DFT results

With DFT (r2SCAN), we obtain for hafnium tantalum nickel phosphide (HfTaNiP) in No. 11 an electron occupation of the 3p subshell per phosphorus atom of 3.7 and an occupied P 3p band center relative to the Fermi level of -4.98 eV.
With r2SCAN+rVV10, we obtain for potassium neptunium tin sulfide (K₃Np₃SnS₈) in No. 166 a total magnetic moment per atom of 0.75 Bohr magnetons per atom.
Calculations on TaCuRhZn intermetallic in No. 119 with SevenNet-l3i5 (machine-learned potential) (remark: without LO-TO splitting) yield a highest phonon wavenumber at q = 0 (without LO–TO splitting) of 176 cm⁻¹.
With DFT (r2SCAN), we obtain for the (110) surface of CuAlSi2As4 in I-42m (remark: may be polar) a surface energy per unit area of 0.78 J m-2.
With HSE06+SOC, we obtain for 3R-MoSeS in No. 160 an intrinsic S at T = 900 K (DOS scattering model) of 609 μV K⁻¹.
Calculations on Y₃As₂Bi in No. 164 ((0001) biaxial strain, ε_∥ = +1.6%, ε_⊥ = 0) with DFT (r2SCAN) yield an average nearest-neighbor distance of 2.990 Å, a minimum first-shell distance around Bi of 3.151 Å and a longest Bi–neighbour distance in the first coordination sphere of 3.151 Å.
With hybrid DFT (HSE06), we obtain for Re_{Si} in Si₃₃.₃₃O₆₆.₆₇ glass (site-to-site average) (remark: this method failed its lab check; a learned potential made the glass; HSE06 spreads holes too much in silica) an effective correlation energy U_eff at q = +1 of 2.40 eV and an effective correlation energy U_eff at q = 0 of 1.96 eV.
Calculations on potassium arsenide (K₃As₁₁) in No. 60 with r2SCAN+rVV10 yield a ΔE_hull of 0.0 meV/atom, a cohesion energy of 2.93 eV/atom and a crystal density of 3.73 g/cm^3.